Calculated properties

sulfur impurity on the Si site at the C49 TiSi₂(021)/Si(110) interface, areal density 1.19 × 10¹⁴ cm⁻²
functional: DFT-HSE06
remark: another sort of site lies lower; the contact is strongly strained; an idealized interface; the same calculation in r2SCAN failed its lab check
E_seg (from bulk Si): -2.40 eV
segregation energy from bulk C49-TiSi₂: -1.34 eV
partition energy, bulk C49-TiSi₂ minus bulk Si: -1.06 eV

scandium substituted for gallium or indium at the interface between In₀.₅Ga₀.₅P and the GaAs(001) substrate, areal density 1.56 × 10¹⁴ cm⁻²
functional: DFT-r2SCAN
segregation energy E_seg from the GaAs interior: -0.37 eV
segregation energy E_seg from the In₀.₅Ga₀.₅P interior: 0.12 eV
impurity energy difference (In₀.₅Ga₀.₅P bulk minus GaAs bulk): -0.48 eV
change in the band offsets of In₀.₅Ga₀.₅P relative to GaAs: 0.01 eV

Bi_Ge at the GaAs/Ge(110) heterointerface, areal density 1.46 × 10¹⁴ cm⁻²
functional: DFT-HSE06
E_seg (from bulk Ge): -0.02 eV

As in place of Si at the interface of C49-TiSi2(010) on Si(001), 1.69×10¹⁴ per cm²
functional: DFT-HSE06
remark: the contact is strongly strained; the reference site may not be converged; an idealized interface; the same calculation in r2SCAN failed its lab check
E_seg (from bulk Si): -1.49 eV
segregation energy from bulk C49-TiSi₂: -1.39 eV
partition energy, bulk C49-TiSi₂ minus bulk Si: -0.10 eV